Computed values

[r2SCAN meta-GGA] Sc₅Ge₃ (P6₃/mcm, No. 193): total magnetic moment per atom = 0.0 μ_B/atom
[r2SCAN+rVV10] AgSn2IrS6 (C2/m): total magnetic moment per atom = 0.0 μ_B/atom
[HSE06 hybrid DFT] K₂PbO₃ (Cmc2₁, No. 36): total magnetic moment per atom = 0.0 μ_B/atom
[r2SCAN meta-GGA] Rb₂V₃O₆F₅ (Amm2, No. 38): total magnetic moment per atom = 0.0 μ_B/atom
[HSE06 hybrid DFT] PdS₂ (Pbca, No. 61): total magnetic moment per atom = 0.0 μ_B/atom
[r2SCAN meta-GGA] LaScSe₃ (Pnma, No. 62): total magnetic moment per atom = 0.0 μ_B/atom
[r2SCAN+U] Mn3Fe2F12 (P2): total magnetic moment per atom = 0.3 μ_B/atom
[r2SCAN meta-GGA] rocksalt RbF: total magnetic moment per atom = 0.0 μ_B/atom